| crystal | symmetry | method | total spin moment [μB per formula unit] |
|---|---|---|---|
| Ti2NiPt | P4/mmm | r²SCAN | 0.00 |